DFT results

La2AlCrO6 (C2/m), calculated at 300 K / r²SCAN+U / κ_lat 5.4 W/(m K) / isotopically pure lattice thermal conductivity 5.4 W/(m K) / phonon thermal conductivity κ_ph in grains of size 100 nm 4.3 W/(m K) / lattice thermal diffusivity (D_lat) 1.9 mm²/s / volumetric specific heat at constant volume 2.81 MJ/(m³ K) / heat-capacity-weighted relative anharmonic linewidth (% of phonon frequency) 2.7